At the r2SCAN with HSE06 band edges level, C on P's site in Be2Ge2As3P in C2 (in the growth that favours it most) shows a formation energy with Fermi level in mid gap of 1.72 eV.
According to r2SCAN+rVV10 with HSE06 band edges, the H_i defect in ordered AgAlTe1.5S0.5 in C2, #5 (growth conditions giving the lowest defect formation energy) has a formation energy with Fermi level in mid gap of 1.52 eV.